Crystal; Space group; Case; Theory; Remark; Result; measured
CaAlO(BO₃); No. 37; Si atom occupying a B lattice site (Si_B); HSE06 hybrid DFT; further charges may be stable; "(+1/−1) thermodynamic transition level above the valence band edge 5.06 eV; (+1/−1) thermodynamic transition level below the conduction band edge 1.53 eV"; -
Ba₂Ca₂BiSbO; No. 107; p-type carriers; r2SCAN + spin-orbit coupling; The undoped crystal's own electrons and holes change the coefficient by 10 μV/K or more up to 10¹⁹ per cm³ at 600 K and up to 10¹⁹ at 900 K, and the second set's often at heavier doping and lower temperature too. Those values hang on the gap, and on giving electrons and holes the same relaxation time. r2SCAN usually makes a gap too narrow. HSE06 gives these bands a gap of 0.39 eV; "Seebeck coefficient α for a doping density of 1e+18/cm³ at 600 K 125 μV K⁻¹; Seebeck coefficient α for a doping density of 1e+19/cm³ at 600 K 244 μV K⁻¹; Seebeck coefficient α for a doping density of 1e+20/cm³ at 600 K 93 μV K⁻¹"; -
Mg₂GeSe₄; No. 62; -; r2SCAN0; -; computed minimum vertical gap between the valence and conduction bands 3.56 eV; band gap = 2.02 eV (orthorhombic, single crystal)
Sc₄AsSeS₂; No. 10; -; r2SCAN meta-GGA; -; K0 96 GPa; -
Mg₂P₂Se₆; No. 12; at 300 K; r2SCAN+rVV10; -; "median group velocity of heat-carrying phonons along the direction of lowest thermal conductivity 1.6 km/s; median lifetime of heat-carrying phonons along the direction of lowest thermal conductivity 56 ps"; -
Pr₂(C₂O₄)₃·6H₂O; No. 14; -; r2SCAN+rVV10 shifted to the HSE06 gap; -; "refractive index n along [010] at λ = 589 nm 1.56; refractive index (589 nm, 13° from c) 1.60; n(589 nm) at 21° from the a axis 1.68"; -
NdOsO₄; No. 33; -; r2SCAN meta-GGA; -; total moment (4f moments not included) 0.00 μB per formula unit; -
NaBi₂RhO₆; No. 146; -; r2SCAN meta-GGA; -; "first-neighbor distance r(Rh–O) 2.00 Å; first-neighbor distance r(Bi–O) 2.18 Å; first-neighbor distance r(Na–O) 2.25 Å"; -